According to PBEsol, bcc rubidium has an e-ph coupling constant of 0.165 and an electron MFP at 300 K of 19.05 nm.
At the r2SCAN level, B2 YMg shows an e-ph coupling constant of 0.387 and an electron MFP at 300 K of 4.061 nm.
According to PBEsol, MoW₂Ta (space group #216) (remark: doubtful) has an e-ph coupling constant of 0.209.
At the r2SCAN level, Nb₂WTa (space group #225) (on the lattice of TaWMo2) shows an e-ph coupling constant of 0.624 and an electron MFP at 300 K of 6.719 nm.
According to PBEsol, B2 RuSc (remark: doubtful: the k-mesh, or the interpolation on it, may be too coarse) has an e-ph coupling constant of 0.424 and an electron MFP at 300 K of 9.405 nm.
At the PBEsol level, B2 MoW shows an e-ph coupling constant of 0.355 and an electron MFP at 300 K of 14.19 nm.
At the r2SCAN level, body-centered cubic sodium shows an e-ph coupling constant of 0.163 and an electron MFP at 300 K of 47.50 nm. Experimentally, it has an electron–phonon coupling constant of 0.16 (recommended thermodynamic lambda).
According to PBEsol, CrB-type niobium monoboride (space group #63) has an e-ph coupling constant of 0.232 and an electron MFP at 300 K of 16.98 nm.
According to r2SCAN, TaMo (space group Pm-3m) has an e-ph coupling constant of 0.273 and an electron MFP at 300 K of 15.48 nm.